Calculations on HfZr$_2$PtAu$_2$Al$_3$ (Amm2, orthorhombic) with PBEsol yield a unit cell volume of 321.3 Å³ and a number of atoms in the cell of 18.
With PBEsol, we obtain for Sc$_2$NiPdSb$_2$ (P$\bar{4}$m2, tetragonal) a unit-cell volume of 117.5 Å³, a number of formula units Z of 1 and a volume per atom of 19.58 Å³.
Calculations on rubidium hexafluorostannate (Rb$_2$SnF$_6$) (P$\bar{3}$m1, trigonal) with r2SCAN yield a unit cell volume of 151.4 Å³ and a number of atoms in the cell of 9.
Calculations on Tl2UI4F2 (C2/m, no. 12) with r2SCAN+U yield a unit-cell volume (Z = 2) of 649.6 Å³.
Calculations on cubic perovskite yttrium orthoaluminate (Pm$\bar{3}$m, cubic) with PBE yield a unit cell volume of 51.40 Å³ and a number of formula units Z of 1.
Calculations on LiFeSbO$_4$ (Pnma, orthorhombic) with PET-OMat-S (machine-learned potential) (remark: not the ground state) yield a unit cell volume of 356.1 Å³, a number of atoms in the cell of 28 and a volume per atom of 12.72 Å³.
Calculations on La$_2$Cr$_4$SiGe$_3$C$_2$ (I4mm, tetragonal) with PBEsol yield a unit cell volume of 350.9 Å³ and a number of formula units Z of 2.
Calculations on Pr2ScIrO6 (P21/c) with r2SCAN yield a cell volume V (Z = 2) of 255.8 Å³.
Calculations on ordered Mg$_3$Si$_{0.5}$Sn$_{0.5}$ (Amm2, orthorhombic) with HSE06 yield a volume of the unit cell of 342.7 Å³ and a number of atoms in the cell of 16.
Calculations on CeNiAl (P$\bar{6}$2m, hexagonal) with r2SCAN yield a cell volume of 164.4 Å³ and a number of atoms in the cell of 9.
Calculations on GeSi$_2$N$_4$ (Cc, monoclinic) with PET-OMAD-S (machine-learned potential) yield a unit cell volume of 284.5 Å³ and a number of atoms in the cell of 28.
Calculations on Ba$_3$CaTi$_4$O$_{12}$ (Im$\bar{3}$m, cubic) with r2SCAN yield a unit cell volume of 496.8 Å³ and a number of formula units Z of 2.